DFT results

Ta3Zn2N in P4132; r²SCAN; ε_2^inter(0.5 eV): 59; ε_2^inter(0.75 eV): 38; ε_2^inter(1 eV): 31; ε_2^inter(1.25 eV): 31; ε_2^inter(1.5 eV): 30; ε_2^inter(2 eV): 26
alpha-PbO2, uniaxial strain ∥ [100]: +1%; SCAN; strain energy: 0.707 meV/atom; tension-positive uniaxial stress: 1.161 GPa
BaNd2CoO5 in Immm; r²SCAN+U; bulk modulus: 130 GPa
BaCaBi in P4/nmm, using the BaCaSb cell parameters; r²SCAN; density of states within about 0.2 eV of the Fermi energy: 1.560 states/eV per atom; elastic modulus C11: 52.04 GPa; elastic modulus C12: 23.00 GPa; elastic modulus C13: 21.43 GPa; elastic modulus C33: 63.69 GPa; elastic modulus C44: -0.59 GPa
Rb2NpCl6 in Fm-3m; r²SCAN+U; heat of formation: -2.2 eV/atom
TaW3Si8 in C2/m; PBEsol; density of states within about 0.4 eV of the Fermi energy: 0.214 states/eV per atom
ErB2C2 in P4/mbm; r²SCAN with spin–orbit coupling (remark: The undoped crystal's own electrons and holes change the coefficient by 10 μV/K or more up to 10²¹ per cm³ at 300 K, up to 10²¹ at 600 K and up to 10²¹ at 900 K, and the second set's often at heavier doping and lower temperature too. Those values, of which some even have their sign reversed, hang on the overlap, and on giving electrons and holes the same relaxation time. r2SCAN can close a real gap. In the DFT code and without spin-orbit coupling, HSE06 gives these bands no gap); undoped electrical conductivity over relaxation time at room temperature: 580 ×10¹⁸ per Ω m s; undoped electrical conductivity over relaxation time at 600 K: 570 ×10¹⁸ per Ω m s; undoped electrical conductivity over relaxation time at 900 K: 570 ×10¹⁸ per Ω m s
Mg2LaAg in F-43m, La-site Y, substitution level 1/8; PBEsol; substitutional energy: 0.1 eV
Zr4ZnAg3In4 in Imm2; PET-MAD-S 1.6 (machine-learned potential); heat of formation: -0.3 eV/atom
(NH4)2CrF5·6H2O in P-3c1; r²SCAN+U+rVV10; d_NN(H–O): 1.00 Å; d_NN(N–H): 1.03 Å; d_NN(H–F): 1.51 Å; d_NN(Cr–O): 1.99 Å
Li8ReO6 in R-3; r²SCAN; electron DOS effective mass: 8.0 m₀; CB effective density of states at room temperature: 5.7e+20 per cm³; energy of the next same-spin conduction band above the lowest conduction band: 0.03 eV; m_h*: 7.0 m₀; hole density-of-states effective mass: 8.2 m₀; valence-band effective DOS at room temperature: 5.9e+20 per cm³
K2InH5 in P4/mmm; LDA (remark: doubtful: the gap is so narrow that the bands may be inverted); hole effective mass (harmonic mean over directions): 0.400 m₀